Simulation summary

compound & symmetry & method & remark & result \\
\hline
tetragonal Cr$_{2}$Rh$_{3}$Zn & P4/mmm & DFT-HSE06 & another spin order may be lower & magnetic moment per formula unit 5.99 μB \\
Sr3Cr2WO9 & P63/mmc & PBE+U & - & total magnetic moment 0.00 μB per formula unit \\
rhombohedral CaCoF$_{6}$ & R-3m & DFT-r2SCAN & another spin order may be lower & total magnetic moment 5.00 μB/formula unit \\
orthorhombic Ba$_{2}$CuIrN$_{2}$ & Pmmm & DFT-r2SCAN & - & total spin moment per formula unit 0.00 μB \\